DFT results

formula  space group  functional  remark  result
Mg3Hf3Tl2  Amm2  DFT (LDA)  -  unit cell volume (Z = 2) 329.7 Å³
ilmenite-type zinc metagermanate  -  r2SCANh  -  unit cell volume (hexagonal axes, Z = 6) 293.1 Å³
La3BiS2  P-3m1  DFT-r2SCAN  -  unit cell volume 174.1 Å³; number of atoms in the cell 6
W3Nb  Pm-3n  MACE-MPA-0 (machine-learned potential)  -  unit cell volume (Z = 2) 134.8 Å³
CaYAl2Si2  P-6m2  DFT-r2SCAN  -  unit cell volume 127.0 Å³; number of atoms in the cell 6
MgCd2STe2  Imm2  PET-OMat-S+D3(BJ) (machine-learned potential)  -  unit cell volume 362.4 Å³; number of atoms in the cell 12
YCu4Ag  F-43m  r2SCAN+D3(BJ)  -  unit cell volume 347.8 Å³; number of formula units Z 4; volume per atom 14.49 Å³
TiPt2Cu  I4/mmm  TM  -  unit cell volume (Z = 2) 112.5 Å³
VP2O7  P1  r2SCAN+U  -  unit cell volume (Z = 1) 106.9 Å³
ZrTiSi4  F222  PET-OMat-S (machine-learned potential)  -  unit cell volume 372.8 Å³; number of formula units Z 4; volume per atom 15.53 Å³
rutile nickelous fluoride  P42/mnm  PBE+U  -  unit cell volume 70.54 Å³; number of formula units Z 2; volume per atom 11.76 Å³
CsNa2BiBr6  R3  r2SCAN+rVV10  -  unit cell volume (hexagonal axes) 1023 Å³; number of atoms in the cell 30
Pd11Ag24Te  Cm  DFT-r2SCAN  -  unit cell volume 1200 Å³; number of atoms in the cell 72; volume per atom 16.67 Å³
TaW3B4  Pmm2  GAM  -  unit cell volume 82.44 Å³; number of atoms in the cell 8
C18H15BrF3NO  P1  DFT (LDA)  -  unit cell volume 370.4 Å³; number of formula units Z 1
RuW2NbO8  Cmmm  MACE-MPA-0 (machine-learned potential)  doubtful: it relaxed to a cell whose proportions differ from the given one's by over 8%  unit cell volume (24 atoms) 288.3 Å³
Sr2La2O5  Cmce  DFT-HSE06  -  unit cell volume (Z = 4) 571.1 Å³; volume per atom 15.86 Å³
L12 LuPt3  Pm-3m  OFR2  -  unit cell volume 65.60 Å³; number of atoms in the cell 4
CdZn3Se4  P-43m  Stillinger-Weber (force field)  -  unit cell volume 191.2 Å³; number of formula units Z 1
Ti3Pd2AuBN2  P-3m1  DFT-r2SCAN  -  unit cell volume 214.7 Å³; number of formula units Z 2
V5P9  Cm  DFT-r2SCAN  -  unit cell volume 377.7 Å³; number of atoms in the cell 28; volume per atom 13.49 Å³
EuPtH3  Pm-3m  DFT-r2SCAN  -  unit cell volume 54.60 Å³; number of atoms in the cell 5
α-magnesium dihydride  -  DFT-r2SCAN  -  unit cell volume (Z = 2) 60.38 Å³
ZrIr  Pm-3m  DFT-PBEsol  -  unit cell volume (Z = 1) 34.90 Å³